First-principles data

With HSE06, we obtain for PbAcO2F in P21/m a calculated bandgap of 3.62 eV.